DFT results

- gallium suboxide (space group P21/c): DFT (r2SCAN) unit-cell volume (24 atoms) 405.8 Å³